Simulation summary

ZrReS4, Bi at the Re position (Bi_Re) in a sheet, substituted fraction x = 1/6 by r²SCAN → VBM depth below vacuum 5.90 eV
Gd4Co3Ga16 (space group P4/mmm) by r²SCAN → heat of formation -0.50 eV/atom